First-principles data

PET-OMAD-S (machine-learned potential) gives Tl2Al2SeS3 [C2/m, No. 12] a cell volume of 906.9 Å³, a number of formula units Z of 4 and a volume per atom of 28.34 Å³.
DFT (PBEsol) predicts that Hg2Mg3S4Se [R3m, No. 160] has a cell volume (hexagonal axes) of 732.2 Å³ and a number of atoms in the cell of 30.